1. Rb₂BeMnS₄ [#70]: r²SCAN+rVV10 cell volume per atom 26 Å³/atom
2. Ir₂HfGa [#139]: r2SCAN first-neighbor distance r(Ir–Ga) 2.75 angstrom, first-neighbor distance r(Ir–Hf) 2.75 angstrom
3. scandium nitride (001) (rock salt structure)/strontium(001) interface: r²SCAN+rVV10 (remark: this method failed its lab check) work of separation 0.70 J/m2, effective work of adhesion min(W_sep, 2γ_metal) 0.70 J/m2, wetting angle 48 deg
4. CsRb₂PaO₄ [#12]: r2SCAN shear modulus G 22.7 GPa, modulus of elasticity in tension 56.4 GPa, transverse contraction ratio 0.24, ρ 5.85 g/cm3, bulk modulus B 30.1 GPa, A^U 2.4
5. Mn4FePtNi4 [P4mm]: PET-OMat-S (machine-learned potential) (remark: doubtful: it relaxed to a cell whose proportions differ from the given one's by over 8%) bulk modulus B_0 152 GPa
6. CdIn₄P₄S [#160]: PBEsol elastic stiffness c13 38.81 GPa, elastic stiffness c33 118.2 GPa, elastic stiffness c44 24.87 GPa, Poisson's ratio (Voigt–Reuss–Hill average) 0.306, polycrystalline longitudinal sound velocity 4.669 km s⁻¹, aggregate shear-wave velocity V_S 2.469 km s⁻¹
7. CsTa(PO₄)₂ [#12]: r2SCAN ΔE_hull 0.0 meV/atom, crystal binding energy relative to isolated atoms 5.87 eV/atom, ρ 4.12 g/cm3, spin-orbit-corrected formation energy per atom -2.686 eV/atom
8. BiMn₂O₅ [#55]: r2SCAN cohesive energy 4.72 eV/atom
9. AcGaZrO₅ [#15]: r2SCAN E_f -3.2 eV/atom
10. La4O4S3 [Amm2], at 300 K: r2SCAN median speed of heat-carrying phonons along the lowest-κ direction 1.9 km s⁻¹, τ_median of heat carriers along the axis of smallest κ 38 ps
11. ordered Cd₀.₇₅Zn₀.₂₅Se [#121]: MACE-MPA-0 (machine-learned potential) lowest optical-branch frequency at the BZ center (negative for an imaginary mode) 44.81 1/cm
12. BaMoO₃ [#8]: HSE06 maximum absolute site-projected moment within Mo spheres 0.91 μB
13. Hf₃Co₈Pd [#160]: r2SCAN magnetization 0.76 T, degree of spin polarisation at the Fermi energy -48 %
14. BaIr₂In₅ [#71]: r2SCAN computed band-gap energy 0.0 eV
15. Co₄PtAl₅ [#123]: r2SCAN second-order elastic constant C11 289 GPa, second-order elastic constant C12 128 GPa, second-order elastic constant C13 137 GPa, second-order elastic constant C33 278 GPa, second-order elastic constant C44 139 GPa, second-order elastic constant C66 138 GPa
16. Y₆Bi₂Sb₃Te [#12]: r²SCAN+rVV10 cell volume per atom 30 Å³/atom